At the r2SCAN+U shifted to the HSE06 gap level, Ba4NiTa10O30 (C2) shows a refractive index at 589 nm (perpendicular to the bc plane) of 2.15, a refractive index at 589 nm (along b) of 2.17 and a refractive index at 589 nm (along c) of 2.20.
According to r2SCAN meta-GGA, Rh4ZnAl3 (Pmmm) has a states at the Fermi level of 0.18 per eV per atom.
According to GGA-PBEsol, Rb4Hg2O (C2/m) has a formation energy of -0.51 eV/atom.
According to GGA-PBEsol, Si1 Ti1 V1 (#129) (-1% uniaxial strain along [100]) has a lowest optical phonon at the zone centre (negative if imaginary) of 163.3 cm⁻¹.
According to r2SCAN+rVV10, monoclinic As2Te3(201) grown on t-HfO2(001) has a work of separation of 0.29 J/m², a shortest distance across of 2.84 Å and an interface dipole of -0.47 eV.
At the r2SCAN meta-GGA level, Al1 As1 Ga3 N3 (#6) (on the lattice of In3AlN3As) shows a lowest optical phonon at the zone centre (negative if imaginary) of 90.92 cm⁻¹.
According to PBE0, Al on B's site next to a vacancy of N in h-BN (P63/mmc) (remark: Al_B–v_N(-1) has rearranged away from the named sites) has a transition level above valence band (0/-1) of 4.36 eV.
According to r2SCAN meta-GGA, V-phase Sc2AlSi2 has a volume of 17.3 Å³/atom.
At the r2SCAN shifted to the HSE06 gap level, F8 Hg2 Os1 (#2) shows a refractive index at long wavelengths of 2.04, an electronic permittivity of 4.17, a refractive index at 589 nm of 1.79, a birefringence at long wavelengths of 0.675, a birefringence at 589 nm of 0.172 and an onset of direct absorption at 1 per μm of 1.50 eV.
According to r2SCAN + SOC, ordered Sr3Sb1.5As0.5 (#14) has a valence spin splitting of 0.00 meV, a valence spin splitting coefficient α of 0.00 eV Å, a conduction spin splitting of 0.00 meV and a conduction spin splitting coefficient α of 0.00 eV Å.
According to r2SCAN+U, F5 O7 V4 (#1) has a volume of 12.5 Å³/atom.
According to HSE06 hybrid DFT, Au1 Ge1 Rb1 S3 (#12) has a calculated band gap of 2.47 eV.
According to PBEsol + SOC, Ca1 Sn3 (#221) has a superconducting gap of 0.042 meV, a London penetration depth of 50 nm, a coherence length of 3100 nm, a Sommerfeld coefficient with phonon enhancement of 3.8 mJ/(K² mol of formula units), a states of both spins at Fermi level of 0.28 per eV per atom and a plasma energy of 4.8 eV.
At the r2SCAN meta-GGA level, Al1 Cr4 Mn1 (#123) shows a quadrupole coupling size (Al) of 1.15 MHz and a highest NQR line (Al) of 0.344 MHz.
According to HSE06+D3, zinc-blende Ge0.5Si0.5 (#216) has a volume of 20.7 Å³/atom.
According to r2SCAN meta-GGA, Ag2CdSiSeS3 (Cm) has an elastic constant (C11) of 92.7 GPa, an elastic constant (C12) of 39.9 GPa, an elastic constant (C13) of 52.4 GPa, an elastic constant (C22) of 83.5 GPa, an elastic constant (C23) of 49.6 GPa and an elastic constant (C33) of 75.0 GPa.
According to r2SCAN meta-GGA, Cr11 Ni1 S16 (#12) has a magnetisation of 0.25 T and a spin polarisation at Fermi level of 100 %.
According to r2SCAN meta-GGA, O14 P4 Sn3 (#14) has a formation energy of -2.11 eV/atom.
According to r2SCAN+rVV10, GaTe monolayer supported on TiSe2 has a unrelaxed work of separation of 0.237 J/m², a spacing of 3.563 Å, a work function of the contact of 5.524 eV and a change of vacuum level on adding the sheet of -0.334 eV.
According to HSE06 hybrid DFT, Au2 Ca1 Mg1 Sn1 (#119) has a lowest optical phonon at the zone centre (negative if imaginary) of 50.16 cm⁻¹.
According to r2SCAN meta-GGA, Cu1 Sc1 Se2 (#12) has an energy above hull of 35 meV/atom, a cohesive energy of 4.50 eV/atom and a density of 5.26 g/cm³. Measurements on Cu1 Sc1 Se2 (trigonal, P-3) find a density of 5.39 g/cm³ (X-ray).
According to r2SCAN meta-GGA, Ba3CaAg2 (C2/m) has a field gradient Vzz (Ca) of 1.28 ×10²¹ V/m², a field gradient's asymmetry (Ca) of 0.15, a quadrupole coupling size (Ca) of 1.26 MHz and a highest NQR line (Ca) of 0.270 MHz.
At the r2SCAN meta-GGA level, Sr2Pd3CuGe4 (P-4m2) (remark: metallic, and in good metals electrons carry most of the heat) shows an electronic thermal conductivity by Wiedemann Franz at 300 K of 21 W/(m K), a bulk over shear modulus of 2.91, a longitudinal sound speed of 4.27 km/s, a transverse sound speed of 2.07 km/s, a mean sound speed of 2.33 km/s, a Debye temperature of 258 K and a minimum lattice thermal conductivity of 0.65 W/(m K).
At the rev-vdW-DF2 level, NbMoSe4 (P-3m1) (+1.5% uniaxial strain along [11-20]) shows a density of states within about 0.4 eV of the Fermi level of 0.413 states/eV per atom, an energy relative to the unstrained cell of 1.947 meV/atom and a uniaxial stress, positive in tension of 2.017 GPa.